First-principles data

- monoclinic lutetium tantalate (LuTaO₄) (Pc): PBE (remark: doubtful) electron band mass 1.59 m_e